At the r2SCAN+D3(BJ)-ATM level, monoclinic Br3Pd in C2/m shows a unit cell volume of 427.4 Å³ and a number of formula units Z of 4.